Computed values

Compound  Symmetry  Theory  Remark  Result
NiIrSi  P4/nmm  r2SCAN  -  cell volume 73.71 Å³; number of atoms in the cell 6
RbHSO₃  P-1  HSE06  -  cell volume V (12 atoms) 188.9 Å³
Zn₄Ca₂SrON₄  R3m  r2SCAN  -  unit-cell volume (hexagonal axes, Z = 3) 468.0 Å³
AlTlSe₂  I4/mcm  HSE06  -  unit cell volume 427.9 Å³; number of formula units Z 4
GaSc₂N₃  P-3m1  PBEsol  -  conventional cell volume (Z = 1) 63.57 Å³
HgAgCa₂As₂  P-6m2  r2SCAN  -  volume of the unit cell (Z = 1) 140.6 Å³; volume per atom 23.43 Å³
spinel zinc indate  -  r²SCAN0  -  unit cell volume (56 atoms) 696.6 Å³
La₂S₂BrI  Pmm2  r²SCAN+D3(BJ)  doubtful: it relaxed to a cell whose proportions differ from the given one's by over 8%  unit cell volume (6 atoms) 209.6 Å³
rock-salt BaS  Fm-3m  PW91  -  unit cell volume (8 atoms) 266.6 Å³
ZrS₂ (zirconium disulfide)  Fm-3m  SevenNet-l3i5 (machine-learned potential)  -  conventional cell volume (12 atoms) 250.3 Å³
LuCsO₂  R-3m  r2SCAN  -  unit-cell volume (hexagonal axes, Z = 3) 213.6 Å³; volume per atom 17.80 Å³
Zr8O2N3  R-3m  r2SCAN  -  unit cell volume (hexagonal axes) 579.5 Å³; number of atoms in the cell 39
SbTeSe₃  P2₁/m  r²SCAN+rVV10  -  volume of the unit cell (10 atoms) 298.2 Å³; volume per atom 29.82 Å³
ZnCdMg₂Se₂S₂  Amm2  MACE-MPA-0 (machine-learned potential)  -  unit cell volume 401.3 Å³; number of atoms in the cell 16
BeGeN2  I-42d  r²SCAN+U  -  cell volume V (16 atoms) 147.0 Å³
HgCd₂SeTe₂  I-4m2  PBEsol  -  volume of the conventional unit cell 387.3 Å³; number of formula units Z 2
RuMoV₂  P4/mmm  r2SCAN  -  conventional cell volume 55.08 Å³; number of formula units Z 1
GaPd₃Ca₂  R-3m  PBEsol  -  unit-cell volume (hexagonal axes) 329.3 Å³; number of formula units Z 3; volume per atom 18.30 Å³
Ga₈P₇Sb  Cm  GFN1-xTB (tight binding)  -  unit cell volume (32 atoms) 742.8 Å³
Nb₁₆Sr₆NaCsO₃₂  Pm  r²SCANh  -  cell volume V 773.4 Å³; number of atoms in the cell 56
Ga₃RuSc₃Ge₂  P-62m  LAK  -  cell volume V 161.0 Å³; number of atoms in the cell 9
KCl (potassium chloride)  -  PBEsol  -  unit cell volume 243.8 Å³; number of formula units Z 4
ZnCd₂MgSe₄  Amm2  PBEsol  -  unit-cell volume 418.4 Å³; number of atoms in the cell 16; volume per atom 26.15 Å³
LiTi  P4/nmm  HISS  -  unit-cell volume (Z = 2) 76.57 Å³
AlGaO₃  R3c  PBEsol  -  cell volume (hexagonal axes) 277.4 Å³; number of formula units Z 6
Sc₅YN₆  C2/m  PET-MAD-S 1.6 (machine-learned potential)  -  unit-cell volume 284.5 Å³; number of formula units Z 2; volume per atom 11.85 Å³
CH₉P₂O₂N  P1  r²SCAN+rVV10  -  cell volume V (Z = 1) 155.5 Å³
MgCu2GeSeTe3  Cm  r2SCAN  -  unit cell volume 430.3 Å³; number of atoms in the cell 16
Cu₂Ni₂Co  I4/mmm  PET-OMat-S (machine-learned potential)  -  volume of the conventional unit cell 111.9 Å³; number of formula units Z 2
CrWVN₃  P3m1  MACE-MPA-0 (machine-learned potential)  -  unit cell volume 54.18 Å³; number of atoms in the cell 6; volume per atom 9.030 Å³
VSe  Fm-3m  r2SCAN  not the ground state  unit cell volume 156.1 Å³; number of formula units Z 4
Ag₃Ni  P4/mmm  WC  -  unit cell volume 60.05 Å³; number of atoms in the cell 4